Simulation summary

| Crystal | Space group | Method | Cell volume V (32 atoms) [Å³] |
|---|---|---|---|
| F2 Ni4 O8 P1 V1 | P21 | r2SCAN+U | 391.7 |